Simulation summary

yttrium disilicide (11-20) (P6/mmm)/potassium oxide (111) (Fm-3m) junction
functional: r2SCAN+rVV10
remark: this method failed a lab check: work of separation
W_sep: 0.36 J/m²

molybdenum dioxide (001) (P42/mnm)/niobium nitride (100) (Fm-3m) junction
functional: r2SCAN+rVV10
W_sep: 2.25 J/m²
shortest nearest-neighbor distance across the interface: 1.99 Å
ΔΦ (film relative to the substrate): 1.50 eV

aluminum antimonide (110) (F-43m)/nickel fluoride (110) (P42/mnm) junction
functional: r2SCAN+rVV10
W_sep: 0.601 J/m²
shortest nearest-neighbor distance across the interface: 1.83 Å
interface dipole: -0.507 eV

Fm-3m Pt(100) on Pm-3m SrTiO3(100), fit 4
functional: r2SCAN+rVV10
remark: this method failed a lab check: work of separation
W_sep: 1.53 J/m²

Fd-3m Bi2Ir2O7(111) on R-3m RbSmO2(0001)
functional: r2SCAN+rVV10
remark: this method failed a lab check: work of separation
W_sep: 0.71 J/m²

rhodium(100) (Fm-3m)/copper(I) iodide (100) (F-43m) junction
functional: r2SCAN+rVV10
remark: this method failed a lab check: work of separation
W_sep: 2.03 J/m²

aluminum phosphide (110) (F-43m)/bismuth metasilicate (110) (Cmc21) junction
functional: r2SCAN+rVV10
W_sep: 1.89 J/m²
shortest nearest-neighbor distance across the interface: 1.79 Å
interface dipole: 2.20 eV

InGaP2(001) (P-4m2) [zincblende (100)]/alumina(100) (C2/m) junction
functional: r2SCAN+rVV10
W_sep: 0.549 J/m²
shortest nearest-neighbor distance across the interface: 2.09 Å
interface dipole: 0.772 eV

cerium(111)/dititanium nitride (101) (anti-rutile type)
functional: r2SCAN+rVV10
W_sep: 3.03 J/m²
W_adh (upper limit 2 × metal surface energy): 2.87 J/m²
contact angle (CA): 0 °
equilibrium interfacial distance d0: 1.99 Å

vanadium(100) (Im-3m)/barium orthostannate (001) (I4/mmm) junction
functional: r2SCAN+rVV10
remark: this method failed a lab check: work of separation
W_sep: 1.31 J/m²

HoTl(100) (Pm-3m)/thulium oxysulfide (01-11) (P-3m1) junction
functional: r2SCAN+rVV10
remark: this method failed a lab check: work of separation
W_sep: 1.96 J/m²

F-43m GaP(110) on Pna21 CdP2(100)
functional: r2SCAN+rVV10
W_sep: 1.04 J/m²
shortest nearest-neighbor distance across the interface: 2.43 Å
interface dipole: 0.821 eV

zinc silicate (21-31) (R-3)/antimony telluride (0001) (R-3m) junction
functional: r2SCAN+rVV10
W_sep: 0.450 J/m²
shortest nearest-neighbor distance across the interface: 2.65 Å
interface dipole: 1.13 eV

gallium(100) (Cmce)/beryllium silicon nitride (010) (Pna21) junction
functional: r2SCAN+rVV10
remark: this method failed a lab check: work of separation
W_sep: 1.30 J/m²

Ni3Sn4(100) (C2/m)/Cu2SiSe3(010) (Cc) junction
functional: r2SCAN+rVV10
remark: this method failed a lab check: work of separation
W_sep: 1.71 J/m²

gallium(III) selenide (010) (Cc)/zinc selenide (110) (F-43m) junction
functional: r2SCAN+rVV10
W_sep: 1.00 J/m²
shortest nearest-neighbor distance across the interface: 2.42 Å
interface dipole: -0.39 eV

P63/mcm Zr5Si3(10-11) on Pnma TiSi(001)
functional: r2SCAN+rVV10
W_sep: 2.79 J/m²
shortest nearest-neighbor distance across the interface: 2.48 Å
ΔΦ (film relative to the substrate): -0.64 eV

iridium triphosphide (100) (Im-3)/K2MgH4(001) (I4/mmm) junction
functional: r2SCAN+rVV10
W_sep: 0.85 J/m²
shortest nearest-neighbor distance across the interface: 1.43 Å
interface dipole: 2.63 eV

rubidium sulfide (110) (Fm-3m)/bismuth oxyfluoride (001) (P4/nmm) junction
functional: r2SCAN+rVV10
W_sep: 0.50 J/m²
shortest nearest-neighbor distance across the interface: 2.61 Å
interface dipole: -1.65 eV

vanadium(100) (Im-3m)/BaNb4O6(001) (P4/mmm) junction
functional: r2SCAN+rVV10
W_sep: 3.84 J/m²
shortest nearest-neighbor distance across the interface: 1.95 Å
ΔΦ (film relative to the substrate): 0.73 eV

F-43m BeS(110) on Aea2 Si2CN4(100)
functional: r2SCAN+rVV10
W_sep: 0.91 J/m²
shortest nearest-neighbor distance across the interface: 1.62 Å
interface dipole: -0.05 eV

Pt5Se4(001) (P21/c)/Ta3B2(100) (P4/mbm) junction
functional: r2SCAN+rVV10
W_sep: 3.17 J/m²
shortest nearest-neighbor distance across the interface: 2.00 Å
ΔΦ (film relative to the substrate): 1.74 eV

lanthanum dihydride (111) (Fm-3m)/Ta3AlC2(0001) (P63/mmc) junction
functional: r2SCAN+rVV10
W_sep: 2.58 J/m²
shortest nearest-neighbor distance across the interface: 1.86 Å
ΔΦ (film relative to the substrate): -2.58 eV

InGa3N4(010) (Cm) [wurtzite (11-20)]/gallium nitride (11-20) (P63mc) junction
functional: r2SCAN+rVV10
W_sep: 4.22 J/m²
shortest nearest-neighbor distance across the interface: 1.91 Å
interface dipole: -0.28 eV

palladium monosilicide (101) (Pnma)/digallium pentatelluride (100) (I4/m) junction
functional: r2SCAN+rVV10
remark: this method failed a lab check: work of separation
W_sep: 0.96 J/m²

gallium antimonide (111)A (F-43m)/Ag2BaS2(0001) (P-3m1) junction
functional: r2SCAN+rVV10
W_sep: 0.86 J/m²
shortest nearest-neighbor distance across the interface: 2.38 Å
interface dipole: 0.23 eV

NbAu2(11-20) (P6/mmm)/zirconium oxysulfide (110) (P213) junction
functional: r2SCAN+rVV10
remark: this method failed a lab check: work of separation
W_sep: 1.96 J/m²

Ti3AlN(100) (Pm-3m)/scandium fluoride (100) (Pm-3m) junction
functional: r2SCAN+rVV10
remark: this method failed a lab check: work of separation
W_sep: 0.960 J/m²

iron carbide (010) (Pnma)/germanium dioxide (101) (P42/mnm) junction
functional: r2SCAN+rVV10
remark: this method failed a lab check: work of separation
W_sep: 3.13 J/m²

Pa-3 MgTe2(110) on C2/m As2Te3(001)
functional: r2SCAN+rVV10
W_sep: 0.35 J/m²
shortest nearest-neighbor distance across the interface: 2.83 Å
interface dipole: 0.36 eV

indium(101) (I4/mmm)/barium tungstate (001) (I41/a) junction
functional: r2SCAN+rVV10
remark: this method failed a lab check: work of separation
W_sep: 0.370 J/m²

platinum(111)/calcium tungstate (001) (scheelite type)
functional: r2SCAN+rVV10
remark: this method failed a lab check: a work of adhesion's change between two substrates
W_sep: 0.64 J/m²
W_adh (upper limit 2 × metal surface energy): 0.64 J/m²
contact angle (CA): 134 °